Simulation summary

crystal	symmetry	functional	result
CdSnZn₂Te₄	Ama2	PBEsol	unit cell volume 1051 Å³; number of atoms in the cell 32
Sc₁₀Bi₃Te₃	P-62m	r2SCAN+rVV10	unit cell volume (16 atoms) 372.0 Å³; volume per atom 23.25 Å³
Ca₂Ag₁₇	R-3m	r2SCAN	unit cell volume (hexagonal axes) 1113 Å³; number of atoms in the cell 57; volume per atom 19.53 Å³
BaHgF₄	R-3m	PBEsol	unit cell volume (hexagonal axes) 303.6 Å³; number of formula units Z 3